First-principles data

Ag4MgY (C2/m) by DFT-r2SCAN → conventional cell volume 235.9 Å³, number of formula units Z 2, volume per atom 19.66 Å³
Ga2Pt3NiY2 (P3m1) by DFT-r2SCAN → conventional cell volume (Z = 1) 145.0 Å³
Be4NaP3 (Cmcm) by DFT-r2SCAN → conventional cell volume (32 atoms) 441.9 Å³, volume per atom 13.81 Å³
Al2Sc6NO (Fm-3m) by TM → conventional cell volume 676.0 Å³, number of atoms in the cell 40
AlGa3N3As (Cm) by PET-OMat-S (machine-learned potential) → conventional cell volume (Z = 2) 225.7 Å³
Ga6Ni2Zr3Hf (R3m) by SevenNet-0 (machine-learned potential) → conventional cell volume (hexagonal axes) 584.7 Å³, number of formula units Z 3
W5Ti4 (I4/mmm) by optPBE-vdW → conventional cell volume 294.8 Å³, number of atoms in the cell 18, volume per atom 16.38 Å³
Y2C3N6 (C2/m) by rev-vdW-DF2 → conventional cell volume 279.0 Å³, number of atoms in the cell 22
KSbO3 (R-3) by DFT-r2SCAN → conventional cell volume (hexagonal axes) 462.0 Å³, number of formula units Z 6, volume per atom 15.40 Å³
rock salt CaO (Fm-3m) by DFT-PBE → conventional cell volume (Z = 4) 112.8 Å³
Na5Sb5P6H2 (Cm) by DFT-PBE → conventional cell volume (Z = 2) 856.9 Å³
Sn4Mg2NaKO10F2 (C2/m) by SevenNet-l3i5 (machine-learned potential) → conventional cell volume 661.0 Å³, number of formula units Z 2, volume per atom 16.53 Å³
ilmenite-type MgGeO3 by DFT-PBEsol → conventional cell volume (hexagonal axes) 293.4 Å³, number of formula units Z 6, volume per atom 9.778 Å³
Nb5Si3 (I4/mcm) by DFT-r2SCAN → conventional cell volume 515.2 Å³, number of formula units Z 4, volume per atom 16.10 Å³
Al3ZnSr (Cmcm) by DFT-r2SCAN → conventional cell volume 421.2 Å³, number of atoms in the cell 20, volume per atom 21.06 Å³
CuY2BaO5 (Pnma) by r²SCAN+rVV10 → conventional cell volume (36 atoms) 487.1 Å³